Simulation summary

1. LiAuF6 [R-3], at 300 K: r2SCAN meta-GGA frequency at 50% cumulative lattice thermal conductivity 45 cm⁻¹, frequency at 90% cumulative lattice thermal conductivity 212 cm⁻¹